{"compound": "MgI2", "space_group": "P3m1, #156", "system": "free-standing 2D crystal, 4 monolayers", "method": "optB86b-vdW", "surface ionisation energy [eV]": 6.52}
{"compound": "C8H8BF2LiN2O4", "space_group": "P21/m", "system": "(100) surface, ending in F (out of C2F) over B, O2F, 2 C, 2 H, 2 O, 2 H, 2 H, 2 C, Li, 2 C (out of C2F) and C2H2, from the bulk band edges", "method": "r2SCAN+rVV10", "surface ionisation energy [eV]": 8.45}
{"compound": "Mn2CoNi9", "space_group": "P-3m1, #164", "method": "DFT-r2SCAN", "atomic volume [Å^3/atom]": 11.0}
{"compound": "RbLiMnTe2", "space_group": "I-4m2, #119", "method": "r2SCAN+rVV10", "computed bandgap [eV]": 2.02}